Simulation summary

Compound  Space group  experiment  Method  Remark  B0 [GPa]
tetragonal Ba2Cr2OSe2F2  I4/mmm  -  SevenNet-l3i5 (machine-learned potential)  not the ground state  75
tetragonal Ti2Ni4GaAl  P4/mmm  -  r2SCAN meta-GGA  -  183
Ba2AgInO4  P4/mmm  -  r2SCAN meta-GGA  -  88
AlAs  -  bulk modulus 78.1 GPa  r2SCAN meta-GGA  -  77
rhombohedral RbAu3Si  R3m  -  PET-OMat-S (machine-learned potential)  -  59
tetragonal ScOsO4  I41md  -  r2SCAN meta-GGA  -  219
triclinic InGa5Sb4As2  P1  -  PET-OMat-S (machine-learned potential)  -  46
LiYbPb  P-6m2  -  r2SCAN meta-GGA  -  39
tetragonal ScTa4C4  I4/m  -  r2SCAN meta-GGA  -  246
trigonal Eu3Cu2Zn2P4  P-3m1  -  r2SCAN meta-GGA  -  76
tetragonal Hf4Rh3Zn  I4/mmm  -  r2SCAN meta-GGA  -  149
Ba2YS3  P-3m1  -  PET-OMat-S (machine-learned potential)  -  53
hexagonal LaPt4Cu  P-6m2  -  r2SCAN meta-GGA  -  179
tetragonal Zr2CrCoIr2Al2  P-4m2  -  r2SCAN meta-GGA  -  171
ZnBeSe2  P-4m2  -  r2SCAN+rVV10  -  74
hexagonal Mg3Ni2PtIn3  P-62m  -  r2SCAN meta-GGA  -  88
monoclinic Ti7Cl16  P21/c  -  r2SCAN+U  -  15
Cu2Ga4Bi  I4/mmm  -  DFT (PBEsol)  -  77
tetragonal LuCrCoSi2  P4/nmm  -  r2SCAN meta-GGA  -  132
monoclinic FeGaV2O8  C2/m  -  r2SCAN+U  -  106
tetragonal CaCu2S2  I41/amd  -  r2SCAN meta-GGA  -  50
CaLa2ZrO6  R3  -  DFT (PBEsol)  -  112
VPt7Ge2  I4/mmm  -  r2SCAN meta-GGA  -  213
monoclinic Hf2NiSi  P21/m  -  r2SCAN meta-GGA  -  158